Within r2SCAN, CuGePSe (Pca2₁) is found to have a total magnetic moment of 0.00 μB per formula unit.
TbLiCs₂F₆ (Fm3̄m) was studied in r2SCAN (remark: 4f moments left out), where its M_tot per f.u. equals 0.00 μB.
Within r2SCAN, RuIrZnGa (F-43m) is found to have a magnetic moment of 0.19 μB/formula unit.
Within AM05, Cu₂Ni₅Cr (I4/mmm) is found to have a net magnetic moment of 1.44 μB per formula unit.
Within OFR2, Ni₃Co₃PdMn (Pm) (remark: another spin order may be lower) is found to have a net moment per formula unit of 11.12 μB.
sodium hexafluorophosphate (F4̄3m) was studied in PBE0, where its net moment equals 0.00 μB/formula unit.
Within r2SCAN, Bi₂SrO₄ (I4/mmm) is found to have a net moment per formula unit of 0.00 μB.
In₂SbN (Pna2₁) was studied in r2SCAN, where its total magnetic moment equals 0.00 μB/formula unit.